Computed values

crystal	symmetry	functional	remark	result
BeB$_{2}$CN$_{4}$	Pmn2$_{1}$, #31	r²SCAN	-	unit cell volume 96.16 Å³; number of formula units Z 2
CuNi$_{3}$Ir$_{3}$	Cm, #8	SevenNet-l3i5 (machine-learned potential)	-	unit cell volume 177.9 Å³; number of formula units Z 2; volume per atom 12.71 Å³
PdIrMnTi	P4$_{2}$/mmc, #131	r²SCAN+rVV10	-	unit cell volume (8 atoms) 116.0 Å³; volume per atom 14.50 Å³
NpBi$_{2}$K$_{3}$S$_{6}$	C2/m, #12	r²SCAN+rVV10	-	unit cell volume 645.8 Å³; number of atoms in the cell 24
GaMg$_{2}$CuS$_{4}$	I$\bar{4}$2m, #121	r²SCAN+rVV10	-	unit cell volume 326.4 Å³; number of formula units Z 2; volume per atom 20.40 Å³
Cd3ZnSe4	Cm	PET-OMAD-S+D3(BJ) (machine-learned potential)	-	unit cell volume 412.3 Å³; number of formula units Z 2
Cu$_{2}$NiCoTi$_{4}$	P4mm, #99	GGA-PBE	-	unit cell volume 112.0 Å³; number of formula units Z 1
Pt$_{2}$LaGe$_{2}$	I4/mmm, #139	r²SCAN	-	unit cell volume 196.7 Å³; number of atoms in the cell 10; volume per atom 19.67 Å³
GaAu$_{3}$Cu$_{2}$	Cmmm, #65	r²SCAN	-	unit cell volume 363.6 Å³; number of formula units Z 4
Al$_{10}$Ga$_{2}$O$_{17}$	R3m, #160	r²SCAN	-	unit cell volume (hexagonal axes) 938.7 Å³; number of atoms in the cell 87
Sn$_{4}$SSe$_{3}$	Pm, #6	rVV10	doubtful: the k-mesh, or the interpolation on it, may be too coarse	unit cell volume (8 atoms) 222.5 Å³
CrB$_{2}$O$_{3}$F$_{2}$	Cm, #8	r²SCAN+rVV10	-	unit cell volume (Z = 2) 154.2 Å³
Rb2NbF6	P-3m1	r²SCAN	-	unit cell volume 151.3 Å³; number of formula units Z 1
ZnCd$_{2}$SeTe$_{2}$	I$\bar{4}$m2, #119	GGA-PBEsol	-	unit cell volume (12 atoms) 361.1 Å³
MnNiO2	P3m1	SevenNet-0 (machine-learned potential)	-	unit cell volume 125.3 Å³; number of formula units Z 3
FeBi2	I4/mcm	r²SCAN	-	unit cell volume (Z = 4) 285.1 Å³
MAX-phase niobium gallium carbide	-	MACE-MPA-0 (machine-learned potential)	-	unit cell volume (8 atoms) 118.2 Å³
Ge$_{2}$Sb$_{4}$SeTe$_{7}$	Cm, #8	r²SCAN+rVV10	-	unit cell volume 854.4 Å³; number of atoms in the cell 28; volume per atom 30.51 Å³
PtSiS	Pbca, #61	r²SCAN	-	unit cell volume (Z = 8) 398.9 Å³
B$_{5}$PSe$_{2}$S$_{2}$	P3m1, #156	r²SCAN	-	unit cell volume 148.5 Å³; number of formula units Z 1
Hf2Co2Zn	P4/mbm	PET-OMat-S (machine-learned potential)	-	unit cell volume 156.8 Å³; number of atoms in the cell 10
TiNi$_{2}$Si$_{2}$O$_{8}$	P2$_{1}$/c, #14	r²SCAN+U	-	unit cell volume (26 atoms) 280.3 Å³
TlTeS	P1, #1	HSE	-	unit cell volume 197.3 Å³; number of atoms in the cell 6
Zr6ZnTe2	P-62m	r²SCAN	-	unit cell volume 196.5 Å³; number of atoms in the cell 9
Au$_{2}$AgCsS$_{2}$	C2/m, #12	r²SCAN+rVV10	-	unit cell volume (Z = 2) 335.3 Å³
MgCdSe2	P3m1	DFT-LDA	-	unit cell volume (4 atoms) 105.4 Å³; volume per atom 26.35 Å³
Na5Cl3I2	C2/m	PET-OMAD-S (machine-learned potential)	-	unit cell volume (20 atoms) 528.4 Å³
Sr2ZnGeN	P21/m	r²SCAN+D3(BJ)-ATM	-	unit cell volume (Z = 2) 229.3 Å³; volume per atom 22.93 Å³
Au$_{2}$CuSr$_{3}$	Cmcm, #63	r²SCAN+rVV10	-	unit cell volume (24 atoms) 684.2 Å³
AlIn$_{3}$Sb$_{2}$P$_{2}$	Pmm2, #25	GGA-PBE	-	unit cell volume 236.4 Å³; number of formula units Z 1
SnGeSi4O12	C2	GGA-PBE	-	unit cell volume 499.1 Å³; number of formula units Z 2; volume per atom 13.86 Å³
In$_{2}$Ti$_{5}$	C2/m, #12	GGA-PBEsol	-	unit cell volume 246.8 Å³; number of atoms in the cell 14